Crystal & Symmetry & Case & Method & Theoretical smallest valence-to-conduction band gap at the same k-point [eV] \\
\hline
Hg$_3$Zn$_2$Te$_5$ & C2, No. 5 & - & r2SCAN & 0.317 \\
BaSrSn2S4 & P2/m & on the lattice of BaSrSn2Se4 & DD-r2SCANH & 2.250 \\
InAl$_3$P$_3$As & Pmm2, No. 25 & +1.5% biaxial strain in the (001) plane & HISS & 2.486 \\
C$_2$H$_7$N$_3$O$_2$ & P$\bar{1}$, No. 2 & at 1 GPa & HISS & 5.632 \\